Simulation summary

Crystal	Symmetry	Theory	Remark	Result
ZrSiC₂	R3m, rhombohedral	r2SCAN+SOC	-	unit cell volume (hexagonal axes) 320.0 Å³; number of formula units Z 6
NiNbSi	P4/nmm, tetragonal	BEEF-vdW	-	unit cell volume (6 atoms) 82.52 Å³
TiTaN₂	P6̄m2, hexagonal	DFT (PBE)	-	cell volume V 41.71 Å³; number of atoms in the cell 4
In2VPO8	Amm2	DFT (PBEsol)	-	unit-cell volume 309.0 Å³; number of formula units Z 2
Co₄FeMn₅	P4/mmm, tetragonal	MEAM (force field)	-	unit cell volume 115.0 Å³; number of formula units Z 1; volume per atom 11.50 Å³
PbSi₄C₅	I4̄m2, tetragonal	mBEEF	-	volume of the unit cell (20 atoms) 231.1 Å³; volume per atom 11.55 Å³
SnCd₂SiAs₄	I4̄, tetragonal	PET-OMat-S (machine-learned potential)	-	cell volume (16 atoms) 434.6 Å³
cubic perovskite lanthanum titanium trioxide	-	DFT-LDA	-	volume of the unit cell (5 atoms) 58.38 Å³; volume per atom 11.68 Å³
TaNb2Co2Al7	Cm	r2SCAN meta-GGA	-	cell volume 356.3 Å³; number of atoms in the cell 24
divanadium pentoxide (V₂O₅)	I4₁, tetragonal	r2SCAN meta-GGA	-	conventional cell volume (Z = 4) 652.4 Å³; volume per atom 23.30 Å³
TiNb2Si2	P4/mbm	r2SCAN meta-GGA	-	conventional cell volume (10 atoms) 155.3 Å³
zinc-blende iron monoxide	-	DFT (PBEsol)	not the ground state	unit-cell volume (8 atoms) 93.66 Å³; volume per atom 11.71 Å³
LaNi2Al5	Immm	r2SCAN meta-GGA	-	unit cell volume 272.0 Å³; number of formula units Z 2
Ga₂EuSi₂O₈	P3̄, trigonal	r2SCAN meta-GGA	-	unit cell volume 184.5 Å³; number of formula units Z 1
caesium hexafluorobismuthate (CsBiF₆)	Fm3̄m, cubic	DFT (PBE)	-	unit-cell volume (32 atoms) 1028 Å³
BeP₂O₄F₄	I4₁22, tetragonal	r2SCAN+rVV10	-	cell volume 2195 Å³; number of formula units Z 8